## GaLaY2 (#123)
r2SCAN meta-GGA results
DOS near EF (about ±0.2 eV): 0.889 states/eV per atom
⟨vF⟩: 3.305 10⁵ m/s
polarization-averaged intraband plasma energy: 3.501 eV
basal-plane Drude plasma energy ħω_p: 3.716 eV
unscreened plasma frequency along c: 3.023 eV
(ρλ)_avg over directions: 15.87 10⁻¹⁶ Ω m²

## Ag3AsS4 (010) (Pmn21)/TlInSe2 (100) (I4/mcm) interface
r2SCAN+rVV10 with HSE06 band edges results
valence band offset Ev(film) − Ev(substrate): -0.277 eV
conduction band offset Ec(film) − Ec(substrate): 0.363 eV

## La4N2S3 (#15), uniaxial strain ∥ [010]: -1.5%
r2SCAN meta-GGA results
longest N bond length in the first coordination shell: 2.382 angstrom
avg. transverse strain εT: 0.580 %

## AuBrS2 (#20)
HSE06+D3 results
theoretical minimum direct band gap: 1.677 eV

## Sc2Tc3Ni (R-3m)
r2SCAN meta-GGA results
shear modulus of elasticity: 63 GPa
elastic modulus (E): 169 GPa

## S3SeSn3 (#11)
r2SCAN+SOC results
remark: The undoped crystal's own electrons and holes change the coefficient by 10 μV/K or more up to 10¹⁹ per cm³ at 300 K, up to 10²⁰ at 600 K and up to 10²⁰ at 900 K, and the second set's often at heavier doping and lower temperature too. Those values, of which some even have their sign reversed, hang on the overlap, and on giving electrons and holes the same relaxation time. r2SCAN can close a real gap. HSE06 gives these bands a gap of 0.20 eV
σ/τ at zero doping and T = 300 K: 1.8 ×10¹⁸ per Ω m s
σ/τ at zero doping and T = 600 K: 4.2 ×10¹⁸ per Ω m s
σ/τ at zero doping and T = 900 K: 7.2 ×10¹⁸ per Ω m s

## CoRu7 (P-6m2), (10-10) surface, ending in 2 Ru over 2 Ru and CoRu
r2SCAN meta-GGA results
E_vac − EF: 4.9 eV

## BaCO3 (#160), holes
HSE06+SOC results
(S²σ/τ)_max at T = 300 K: 9.1 ×10¹⁰ W/(m K² s)
(S²σ/τ)_max at T = 600 K: 24 ×10¹⁰ W/(m K² s)
(S²σ/τ)_max at T = 900 K: 34 ×10¹⁰ W/(m K² s)

## C3Ge2Si3 (#6), aluminum substitutional on carbon (site 1 of 3), site fraction 1/12
PBEsol+D3(BJ) results
DOS near EF (about ±0.4 eV): 0.115 states/eV per atom

## C6Gd3Mn2 (#176)
r2SCAN meta-GGA results
nearest-neighbour C–C distance: 1.36 angstrom
nearest-neighbour bond length d(Mn–C): 1.84 angstrom
nearest-neighbour bond length d(Gd–C): 2.49 angstrom

## ReSe4W (#164), pressurized to 6 GPa
LDA+SOC results
DOS near EF (about ±0.4 eV): 0.465 states/eV per atom

## TiAl3 (101) (I4/mmm)/InSbS3 (001) (Pnma) interface
r2SCAN+rVV10 results
remark: this method failed a lab check: work of separation
W_sep: 2.19 J m⁻²

## CoV5(PO4)6 (P1)
r2SCAN+U results
me* at 15° from b: 36 mₑ

## CaCu4Si3 (#123)
r2SCAN meta-GGA results
crystallographic density Dx: 5.19 g/cm³
energy relative to competing phases: 60 meV/atom
atomization energy per atom: 4.21 eV/atom
D(EF): 0.33 per eV per atom

## Ba7Ca2Cr2Mn3O20 (#12)
r2SCAN+U results
elastic tensor component C44: 37.8 GPa
elastic tensor component C55: 38.3 GPa
elastic tensor component C66: 49.1 GPa
elastic tensor component C15: 1.9 GPa
elastic tensor component C25: -3.2 GPa
elastic tensor component C35: 1.0 GPa

## P4Pd2Sr (#70)
r2SCAN meta-GGA results
ε1 at 633 nm: 5.9
optical dielectric constant (imaginary part, 633 nm): 11